In-Ga-Bi compound In₆Ga₂Bi (No. 12), (100) slab, 9.6 Å film by DFT-PBEsol → nearest-neighbor distance averaged over all atoms 3.046 Å, slab thickness d between the centres of the outermost atoms 8.309 Å, shortest interatomic distance 2.972 Å
RbH₂SI (No. 51) by r2SCAN+rVV10 shifted to the HSE06 gap → n_∞ 1.68, electronic part of the relative permittivity (ε_el) 2.82, refractive index at 589 nm 1.72, optical birefringence (λ → ∞) 0.095, refractive-index anisotropy at 589 nm 0.107, V_d 26
MgZnBi (C2/m) by r2SCAN+rVV10 → reflectivity for light of wavelength 450 nm 63 %, reflectivity for light of wavelength 550 nm 57 %, reflectivity for light of wavelength 633 nm 57 %, reflectivity for light of wavelength 650 nm 57 %
Pt-In-Sn compound Pt₁₂In₃Sn (No. 123) by DFT (r2SCAN) → formation enthalpy -0.4 eV atom⁻¹
Co-Ni-Ga compound CoNi₂Ga (No. 123), -3% uniaxial strain along [001], other dimensions held by PBEsol+SOC → density of states N(E) averaged over approximately E_F ± 0.2 eV 1.220 states/eV per atom, maximum site-projected spin moment 1.311 μ_B, largest orbital moment magnitude on any atom 0.101 μ_B
ordered AlAs₀.₂Sb₀.₈ (No. 82), at 1.5 GPa by DFT (r2SCAN) → min. optical phonon freq. at Γ (imag. as negative) 86.66 cm^-1, mean phonon thermal conductivity κ_ph at a temperature of 300 K 40.01 W/mK, lattice contribution to the thermal conductivity normal to the c axis at 300 K 40.08 W/mK, c-axis phonon thermal conductivity κ_ph at T = 300 K 39.87 W/mK, average lattice thermal conductivity of the isotopically pure crystal at 300 K 40.83 W/mK
PuTa3O10 (Fddd) by hybrid DFT (HSE06) → calculated E_gap 4.3 eV
AgSi₂BO₆ (No. 15) by DFT (r2SCAN) → energy above the hull (EAH) 37 meV/atom, cohesive energy (E_coh) 5.99 eV atom⁻¹, mass density 3.83 g/cc
MoW₃Se₆Te₂ (No. 25) by rev-vdW-DF2 (remark: doubtful) → hole conductivity effective mass (directional harmonic mean) 0.628 m_0
SiC (P63mc), P on Si's site, site 2b at 1/3 2/3 0.44 by r2SCAN with HSE06 band edges (remark: further charges may be stable) → E(+/0) - E_VBM 2.80 eV, E_CBM - E(+/0) 0.07 eV; vs lab value: SiC (4H, P63mc): defect level below the conduction band 53 meV (for P, donor, hexagonal site, electrical measurements); SiC (6H, P63mc): defect level below the conduction band 80 meV (for P, donor, shallowest level)
YZn on Si(001) by DFT (r2SCAN) → interfacial energy σ -0.29 J m⁻²
VSr₂O₄Cl (No. 57) by DFT (r2SCAN) → average volume per atom 18 Å³ per atom